First-principles data

[DFT-r2SCAN] Ti6CoAl2 (P-62m): bulk modulus B = 123 GPa
[r2SCAN+U+rVV10] triclinic BaCrF₈Sn₂ (P-1): bulk modulus B = 41 GPa
[DFT-r2SCAN] tetragonal Pt₉Sc₂Y (P4/mmm): bulk modulus B = 205 GPa
[DFT-r2SCAN] hexagonal Ga₃Hf₃Nb₂ (P6₃/mcm): bulk modulus B = 147 GPa